compound; space group; case; method; result
Na2SbO3F; I4mm; -; r2SCAN+D3(BJ); "average high-frequency dielectric constant 2.829; direction-averaged n(0) 1.682; Δn (n_e − n_o) -0.121"
Dy2ZnS4; Pnma, No. 62; Dy vacancy, on the 4c site with fractional coordinates (0.23, 0.25, 0.49); r2SCAN with HSE06 band edges; "unpaired electron count excluding 4f shells at charge +3 0.00; unpaired electron count excluding 4f shells at charge +1 0.00; unpaired electron count excluding 4f shells at charge -2 1; unpaired electron count excluding 4f shells at charge -3 0.00"